Calculated properties

Calculations on VTiAs2 in Pmc21 (on the lattice of VCrAs2) with PBEsol+DMFT yield an electronic specific-heat coefficient γ of 9.384 mJ/(mol K²).
With r2SCAN+rVV10, we obtain for NbTe₄ in P4/mcc, #124 a distance to the convex hull of 18 meV per atom, an energy of cohesion of 3.72 eV/atom, a DOS at EF of 0.29 per eV per atom, a γ_band of 3.45 mJ/(mol K²), a theoretical density of 6.80 g/cc and a formation energy per atom including spin-orbit coupling of -0.363 eV/atom.
Calculations on Sc6Al2O in Fm-3m with r²SCAN yield a heat capacity at 50 K and constant volume of 37.8 J/(mol K), a heat capacity at 100 K and constant volume of 117.0 J/(mol K), a heat capacity at 200 K and constant volume of 183.6 J/(mol K), a heat capacity at 298 K and constant volume of 204.3 J/(mol K), a heat capacity at 600 K and constant volume of 218.7 J/(mol K) and a heat capacity at 1000 K and constant volume of 222.3 J/(mol K).
Calculations on RhPd₂Pt in P6₃/mmc, #194 with r²SCAN yield a distance to the convex hull of 47 meV per atom, an energy of cohesion of 4.81 eV/atom, a DOS at EF of 1.25 per eV per atom, a γ_band of 11.76 mJ/(mol K²), a theoretical density of 14.31 g/cc and a formation energy per atom including spin-orbit coupling of 0.022 eV/atom.
Calculations on FeCoAs₄ in P2/m, #10 with r2SCAN+DMFT at 600 K with a fixed double counting yield a magnetic-ion character at the poorer band edge in DMFT, set to 0 if gapless or if a wide band determines the gap of 0.00 % and an electronic heat capacity coefficient by DMFT of 11.70 mJ/(mol K²).
Calculations on HfTiZnIn in P4mm with PBEsol+DMFT yield an electronic specific-heat coefficient γ of 12.676 mJ/(mol K²).
Calculations on Hf₂Co₆B in Fm3̄m, #225 (-0.75% biaxial strain parallel to (001)) with PBEsol+DMFT yield an electronic specific-heat coefficient γ of 32.211 mJ/(mol K²).
Calculations on Sr5(AsO4)3F in P63/m with r²SCAN yield a vib. entropy (50 K) of 48 J/(mol K), a vib. entropy (100 K) of 158 J/(mol K), a vib. entropy (200 K) of 355 J/(mol K), a vib. entropy (298 K) of 504 J/(mol K), a vib. entropy (600 K) of 819 J/(mol K) and a vib. entropy (1000 K) of 1075 J/(mol K).
With r2SCAN+rVV10, we obtain for AuGe₄Te₅ in I4/mmm, #139 a distance to the convex hull of 61 meV per atom, an energy of cohesion of 3.27 eV/atom, a DOS at EF of 0.23 per eV per atom, a γ_band of 5.3 mJ/(mol K²), a theoretical density of 7.39 g/cc and a formation energy per atom including spin-orbit coupling of -0.001 eV/atom.
With r2SCAN+rVV10, harmonic, at constant volume, we obtain for HgZnSn₂Sb₄ in I4̄, #82 a constant-volume heat capacity at 298 K (r2SCAN, harmonic approximation) of 192.8 J/(mol K).
Calculations on rock-salt TbSb with r2SCAN+rVV10 (remark: 4f levels left out) yield a distance to the convex hull of 0.0 meV per atom, a DOS at EF of 0.12 per eV per atom, a γ_band of 0.54 mJ/(mol K²), a theoretical density of 7.88 g/cc and a formation energy per atom including spin-orbit coupling of -1.410 eV/atom.
Calculations on Ba₂NiGe in R3m, #160 with PBEsol+DMFT yield an electronic specific-heat coefficient γ of 6.432 mJ/(mol K²).
With r²SCAN, we obtain for Y2Co3NiGe4 in P-4m2 a distance to the convex hull of 59 meV per atom, an energy of cohesion of 4.80 eV/atom, a DOS at EF of 0.64 per eV per atom, a γ_band of 15.1 mJ/(mol K²) and a theoretical density of 7.46 g/cc.
Calculations on FeTaSe3 in P21/m with r2SCAN+rVV10 yield a distance to the convex hull of 11 meV per atom, an energy of cohesion of 4.98 eV/atom, a DOS at EF of 0.10 per eV per atom, a γ_band of 1.15 mJ/(mol K²), a theoretical density of 7.19 g/cc and a formation energy per atom including spin-orbit coupling of -0.703 eV/atom.
Calculations on Ba4Sr in I4/m with r²SCAN yield a distance to the convex hull of 22 meV per atom, an energy of cohesion of 1.99 eV/atom, a DOS at EF of 0.82 per eV per atom, a γ_band of 9.70 mJ/(mol K²) and a theoretical density of 3.25 g/cc.
Calculations on PdPtSi in F4̄3m, #216 with PET-OMAD-S (machine-learned potential) yield a lowest ω_opt(Γ) (< 0 if imaginary) of 183.5 cm-1, an αV/3 (300 K) of 9.028 10⁻⁶/K, an average Grüneisen parameter at 300 K of 2.118, a heat capacity at constant pressure (300 K) of 69.66 J/(mol K) and an entropy at 298.15 K of 94.50 J/(mol K).